beta-lithium aluminium hydride / r2SCAN+rVV10 / rms displacement along one axis at 298 K (Li) 0.186 Å / rms displacement along one axis at 298 K (Al) 0.124 Å / rms displacement along one axis at 298 K (H) 0.173 Å
NiSnTeO6 (space group P-31c) / r2SCAN+U / rms displacement along one axis at 298 K (Ni) 0.062 Å / rms displacement along one axis at 298 K (Sn) 0.053 Å / rms displacement along one axis at 298 K (Te) 0.048 Å / rms displacement along one axis at 298 K (O) 0.069 Å
YBi2FeO6 (space group R3) / r2SCAN+U / rms displacement along one axis at 298 K (Y) 0.084 Å / rms displacement along one axis at 298 K (Bi) 0.094 Å / rms displacement along one axis at 298 K (Fe) 0.080 Å / rms displacement along one axis at 298 K (O) 0.101 Å
SrV4O10 (space group P-1, no. 2) / r2SCAN+U / rms displacement along one axis at 298 K (Sr) 0.096 Å / rms displacement along one axis at 298 K (V) 0.069 Å / rms displacement along one axis at 298 K (O) 0.092 Å
La5Ge2C2 (space group Pbam) / DFT (r2SCAN) / rms displacement along one axis at 298 K (La) 0.099 Å / rms displacement along one axis at 298 K (Ge) 0.101 Å / rms displacement along one axis at 298 K (C) 0.111 Å
MnF2 (manganese(II) fluoride) (space group Pa-3, no. 205) / r2SCAN+U / rms displacement along one axis at 298 K (Mn) 0.095 Å / rms displacement along one axis at 298 K (F) 0.114 Å
SrLaAgS3 (space group P2_1/m, no. 11) / r2SCAN+rVV10 / rms displacement along one axis at 298 K (Ag) 0.134 Å / rms displacement along one axis at 298 K (Sr) 0.099 Å / rms displacement along one axis at 298 K (La) 0.087 Å / rms displacement along one axis at 298 K (S) 0.096 Å
Ca2SnSe3 (space group P-3m1) / r2SCAN+rVV10 / rms displacement along one axis at 298 K (Ca) 0.097 Å / rms displacement along one axis at 298 K (Sn) 0.129 Å / rms displacement along one axis at 298 K (Se) 0.096 Å
Bi2Sb2S3 (space group R-3m, no. 166) / r2SCAN+rVV10 / rms displacement along one axis at 298 K (Bi) 0.112 Å / rms displacement along one axis at 298 K (Sb) 0.124 Å / rms displacement along one axis at 298 K (S) 0.115 Å
RbNbO3 (rubidium niobate) (space group P4mm, no. 99) / DFT (r2SCAN) / rms displacement along one axis at 298 K (Rb) 0.114 Å / rms displacement along one axis at 298 K (Nb) 0.083 Å / rms displacement along one axis at 298 K (O) 0.114 Å
CrAsSe3 (space group Pnma, no. 62) / r2SCAN+rVV10 / rms displacement along one axis at 298 K (Cr) 0.093 Å / rms displacement along one axis at 298 K (As) 0.131 Å / rms displacement along one axis at 298 K (Se) 0.106 Å
Ba3MgRu2O9 (space group P-3m1, no. 164) / DFT (r2SCAN) / rms displacement along one axis at 298 K (Ba) 0.071 Å / rms displacement along one axis at 298 K (Mg) 0.073 Å / rms displacement along one axis at 298 K (Ru) 0.052 Å / rms displacement along one axis at 298 K (O) 0.079 Å
BaSrTe2 (space group R-3m, no. 166) / r2SCAN+rVV10 / rms displacement along one axis at 298 K (Ba) 0.111 Å / rms displacement along one axis at 298 K (Sr) 0.113 Å / rms displacement along one axis at 298 K (Te) 0.110 Å
BaVTeO6 (space group P-31c, no. 163) / DFT (r2SCAN) / rms displacement along one axis at 298 K (Ba) 0.100 Å / rms displacement along one axis at 298 K (V) 0.080 Å / rms displacement along one axis at 298 K (Te) 0.074 Å / rms displacement along one axis at 298 K (O) 0.098 Å
cubic barium fluoride (space group Fm-3m, no. 225) / DFT (r2SCAN) / rms displacement along one axis at 298 K (Ba) 0.091 Å / rms displacement along one axis at 298 K (F) 0.114 Å
BaAl4S7 (space group Pmn2_1, no. 31) / DFT (r2SCAN) / rms displacement along one axis at 298 K (Ba) 0.164 Å / rms displacement along one axis at 298 K (Al) 0.100 Å / rms displacement along one axis at 298 K (S) 0.109 Å